Simulation summary

At the HSEsol+SOC level, Zn4In3HgAl4 (I4mm) (remark: doubtful: it includes the strain energy of another functional's geometry) shows a mixing enthalpy with respect to P4/nmm ZnInAl and P4/nmm ZnHgAl of 0.219 meV/atom.